Calculated properties

| Crystal | Space group | Method | Result |
|---|---|---|---|
| Pb2Ge3SeTe4 | Imm2 | r2SCAN meta-GGA | lowest ω<sub>opt</sub>(Γ) (< 0 if imaginary) -78.46 cm⁻¹ |
| SrCr<sub>2</sub>As<sub>2</sub> | I4/mmm | r2SCAN meta-GGA | r.m.s. amplitude of thermal vibration of Sr along the c-axis at T = 298 K 0.109 Å; r.m.s. amplitude of thermal vibration of Sr transverse to the c-axis at T = 298 K 0.103 Å; r.m.s. amplitude of thermal vibration of Cr along the c-axis at T = 298 K 0.098 Å; r.m.s. amplitude of thermal vibration of Cr transverse to the c-axis at T = 298 K 0.096 Å; r.m.s. amplitude of thermal vibration of As along the c-axis at T = 298 K 0.102 Å; r.m.s. amplitude of thermal vibration of As transverse to the c-axis at T = 298 K 0.093 Å |
| CrUSe<sub>3</sub> | Pnma | r2SCAN meta-GGA | N(E<sub>F</sub>) 0.46 per eV per atom |
| Li<sub>8</sub>Sb<sub>2</sub>Se | Immm | r2SCAN meta-GGA | formation energy relative to the convex hull 37 meV per atom; crystal binding energy relative to isolated atoms 2.73 eV atom⁻¹; density ρ 3.13 g cm⁻³; formation energy with SOC -0.891 eV atom⁻¹ |
| Zn0.6875Mg0.3125Se0.8125Te0.1875/Hg0.125Mg0.875S0.5625Se0.4375 on InP(001) | - | HSE06 + SOC | E<sub>c</sub>(Hg<sub>0.125</sub>Mg<sub>0.875</sub>S<sub>0.5625</sub>Se<sub>0.4375</sub>) - E<sub>c</sub>(Zn<sub>0.6875</sub>Mg<sub>0.3125</sub>Se<sub>0.8125</sub>Te<sub>0.1875</sub>) -0.092 eV; E<sub>v</sub>(Zn<sub>0.6875</sub>Mg<sub>0.3125</sub>Se<sub>0.8125</sub>Te<sub>0.1875</sub>) - E<sub>v</sub>(Hg<sub>0.125</sub>Mg<sub>0.875</sub>S<sub>0.5625</sub>Se<sub>0.4375</sub>) 0.856 eV; computed band gap of Zn<sub>0.6875</sub>Mg<sub>0.3125</sub>Se<sub>0.8125</sub>Te<sub>0.1875</sub> 2.193 eV; computed band gap of Hg<sub>0.125</sub>Mg<sub>0.875</sub>S<sub>0.5625</sub>Se<sub>0.4375</sub> 2.957 eV |
| TiMn<sub>3</sub>Ir<sub>2</sub>Al<sub>2</sub> | P-4m2 | r2SCAN meta-GGA | density of states at the Fermi level with spin-orbit coupling 0.52 per eV per atom; spin-orbit-corrected cohesive energy E<sub>coh</sub> 4.93 eV atom⁻¹ |
| K<sub>2</sub>TeS<sub>3</sub> | P2<sub>1</sub>/c | r2SCAN+rVV10 | formation energy relative to the convex hull 0.0 meV per atom; crystal binding energy relative to isolated atoms 3.15 eV atom⁻¹; density ρ 2.71 g cm⁻³; formation energy with SOC -0.880 eV atom⁻¹ |
| Rb<sub>2</sub>MgZnCl<sub>6</sub> | R-3m | r2SCAN+rVV10 | average atomic basin volume of rubidium from Bader analysis 27.3 Å³; average atomic basin volume of magnesium from Bader analysis 5.3 Å³; average atomic basin volume of zinc from Bader analysis 10.1 Å³; average atomic basin volume of chlorine from Bader analysis 29.6 Å³ |
| VP<sub>5</sub>O<sub>15</sub> | P2<sub>1</sub>/m | r2SCAN+rVV10 | elastic tensor component C<sub>46</sub> -3.2 GPa |
| Hg<sub>2</sub>OCl | C2/c | r2SCAN+rVV10 | average Bader charge of Hg 0.75 e; average Bader charge of O -0.94 e; average Bader charge of Cl -0.56 e |
| Nb<sub>4</sub>VGa<sub>3</sub> | I4/mcm | r2SCAN meta-GGA | unsigned quadrupole coupling constant (QCC) of V 3.57 MHz; maximum vanadium nuclear quadrupole resonance (NQR) frequency 0.764 MHz |
| CaAuBi | F-43m | r2SCAN+rVV10 | volume-normalized absorption cross section of a small nanosphere in water (400–700 nm) 12 μm²/μm³; volume-normalized absorption cross section of a small nanosphere in water (700–1350 nm) 3.8 μm²/μm³ |